DFT results

PET-MAD-S 1.6 (machine-learned potential) run on GaRu2V (No. 131) finished: unit cell volume (16 atoms) = 215.1 Å³
r2SCAN+D3(BJ) run on ZnCdSn3O8 (Cm) finished: unit cell volume (Z = 2) = 335.2 Å³, volume per atom = 12.89 Å³
MACE-MPA-0+D3(BJ) (machine-learned potential) run on AuNa3O2 (No. 167) finished: unit cell volume (hexagonal axes, Z = 6) = 560.6 Å³, volume per atom = 15.57 Å³
PET-OMat-S (machine-learned potential) run on Ta5WRu4 (P4/mmm) finished: unit cell volume (Z = 1) = 161.9 Å³
PBE run on TiSi2O6 (No. 21) finished: unit cell volume (Z = 2) = 287.9 Å³
PET-OMAD-S (machine-learned potential) run on Sn3SiS8 (No. 81) finished: unit cell volume (12 atoms) = 312.2 Å³
r2SCAN+rVV10 run on Pd3Cu2Se4 (No. 14) finished: unit cell volume (Z = 2) = 311.9 Å³
HISS run on AlGaVTi (No. 47) finished: unit cell volume = 58.83 Å³, number of formula units Z = 1, volume per atom = 14.71 Å³
r²SCAN run on Pt8Pd2Ta (No. 12) finished: unit cell volume = 337.9 Å³, number of formula units Z = 2
MACE-MPA-0 (machine-learned potential) run on B20 MnSi (P213) finished: unit cell volume (8 atoms) = 94.12 Å³
PET-OMat-S (machine-learned potential) run on PbS2O5 (P21/c) finished: unit cell volume (32 atoms) = 555.4 Å³
PBEsol run on Ni4Ru2NbTa (No. 25) finished: unit cell volume = 101.8 Å³, number of formula units Z = 1
HSEsol run on Cu3Nb2 (No. 71) finished: unit cell volume = 139.0 Å³, number of atoms in the cell = 10
PBEsol run on sodium sulfide (Na2S) (No. 194) finished: unit cell volume (Z = 2) = 122.7 Å³
PBEsol run on CaRb2Cl2I2 (No. 139) finished: unit cell volume = 519.6 Å³, number of formula units Z = 2
RPBE run on α-cadmium sulfate finished: unit cell volume (12 atoms) = 167.5 Å³